Simulation summary

cubic YPt3(111) with a bct In(101) overlayer / r²SCAN+rVV10 / work of separation: 2.58 J/m² / shortest distance across: 2.72 Å / contact potential: -0.422 eV